* Sc₆Al₂O [Fm-3m]: DFT (r2SCAN) mean linear CTE at 300 K 11.0 10⁻⁶/K, linear thermal expansivity α averaged over the range 300–1000 K 12.0 10⁻⁶/K, mean linear CTE at 300 K (full QHA) 11.5 10⁻⁶/K, thermal expansivity due to electrons 0.1 10⁻⁶/K, mode-averaged Grüneisen parameter ⟨γ⟩ at T = 300 K 1.35, thermal pressure coefficient at 300 K 2.7 MPa/K
* L12 NbRu₃: DFT (r2SCAN) mean linear CTE at 300 K 8.3 10⁻⁶/K, linear thermal expansivity α averaged over the range 300–1000 K 8.8 10⁻⁶/K, mean linear CTE at 300 K (full QHA) 8.8 10⁻⁶/K, thermal expansivity due to electrons 0.1 10⁻⁶/K, mode-averaged Grüneisen parameter ⟨γ⟩ at T = 300 K 2.52, thermal pressure coefficient at 300 K 7.1 MPa/K
* Mn₃B₄ [Immm]: DFT (r2SCAN) mean linear CTE at 300 K 7.3 10⁻⁶/K, linear thermal expansivity α averaged over the range 300–1000 K 9.3 10⁻⁶/K, mean linear CTE at 300 K (full QHA) 7.5 10⁻⁶/K, mode-averaged Grüneisen parameter ⟨γ⟩ at T = 300 K 1.41, thermal pressure coefficient at 300 K 4.9 MPa/K, zero-point volume expansion 1.00 % of volume